Computed values

marcasite-type RuTe2 in Pnnm | r2SCAN meta-GGA | total magnetic moment per formula unit: 0.00 μB
La4Ni3Sn4 in R3 | r2SCAN meta-GGA | magnetic moment: 0.00 μB per formula unit
RbTl4Cl5 in P21 | r2SCAN meta-GGA | total magnetic moment: 0.00 μB/formula unit
spinel MgV2O4 in Fd-3m | rev-vdW-DF2+U (remark: not the ground state) | magnetic moment: 4.00 μB per formula unit
Cd5Fe18O32 in R3m | r²SCAN+U | net moment: 60.00 μB/formula unit
Fe7Ni9 in I4/mmm | DFT (PBEsol) (remark: not the ground state; doubtful: it relaxed to a cell whose proportions differ from the given one's by over 8%) | magnetic moment: 10.52 μB/formula unit
Ba2(SeO3)(SeO4) in P-1 | r2SCAN meta-GGA | magnetic moment: 0.00 μB per formula unit
Eu6Ag6As17 in I-43m | PBE+U (remark: another spin order may be lower) | net magnetic moment: 42.17 μB per formula unit